Simulation summary

r2SCAN+rVV10 predicts that LaGaBiSb (space group C222₁, orthorhombic) has an intermediate-to-maximum principal plasma frequency ratio of 1, a total solar absorptance of a smooth, flat surface of 46 %, a visible light transmission (VLT) at 10 nm film thickness of 24 %, a localised surface plasmon Q factor (−ε_1/ε_2) for 633 nm light of 0.00, a reflectance at 633 nm of 48 % and a polarised reflectance contrast ΔR at 633 nm of 1 points.

r2SCAN predicts that LaSb₂O (space group Pmn2₁, orthorhombic) has an intermediate-to-maximum principal plasma frequency ratio of 0.95, a total solar absorptance of a smooth, flat surface of 38 %, a visible light transmission (VLT) at 10 nm film thickness of 30 %, a localised surface plasmon Q factor (−ε_1/ε_2) for 633 nm light of 0.41, a reflectance at 633 nm of 67 % and a polarised reflectance contrast ΔR at 633 nm of 33 points.

r2SCAN gives CsAu₄ (space group P6̄m2, hexagonal) an intermediate-to-maximum principal plasma frequency ratio of 1, a total solar absorptance of a smooth, flat surface of 42 %, a localised surface plasmon Q factor (−ε_1/ε_2) for 1550 nm light of 7.09, a reflectance at 1550 nm of 76 % and a polarised reflectance contrast ΔR at 1550 nm of 62 points.

r2SCAN+rVV10 gives Y₃N₂ (space group R3̄m, rhombohedral) an intermediate-to-maximum principal plasma frequency ratio of 1, a total solar absorptance of a smooth, flat surface of 61 %, a visible light transmission (VLT) at 10 nm film thickness of 61 %, a localised surface plasmon Q factor (−ε_1/ε_2) for 1064 nm light of 0.32, a reflectance at 1064 nm of 60 % and a polarised reflectance contrast ΔR at 1064 nm of 5 points.

r2SCAN+rVV10 predicts that Li3Y4MgSn4Bi4 (space group P-42m) has an intermediate-to-maximum principal plasma frequency ratio of 1, a total solar absorptance of a smooth, flat surface of 51 %, a visible light transmission (VLT) at 10 nm film thickness of 32 %, a localised surface plasmon Q factor (−ε_1/ε_2) for 1550 nm light of 1.13, a reflectance at 1550 nm of 71 % and a polarised reflectance contrast ΔR at 1550 nm of 43 points.

r2SCAN gives hexagonal Pd2Ge (space group P-62m) an intermediate-to-maximum principal plasma frequency ratio of 0.83, a total solar absorptance of a smooth, flat surface of 43 %, a visible light transmission (VLT) at 10 nm film thickness of 18 %, a localised surface plasmon Q factor (−ε_1/ε_2) for 633 nm light of 0.00, a reflectance at 633 nm of 54 % and a polarised reflectance contrast ΔR at 633 nm of 0 points.

r2SCAN gives Zr2Mo2C3 (space group R-3m) an intermediate-to-maximum principal plasma frequency ratio of 1, a total solar absorptance of a smooth, flat surface of 45 %, a visible light transmission (VLT) at 10 nm film thickness of 28 %, a localised surface plasmon Q factor (−ε_1/ε_2) for 633 nm light of 0.00, a reflectance at 633 nm of 46 % and a polarised reflectance contrast ΔR at 633 nm of 12 points.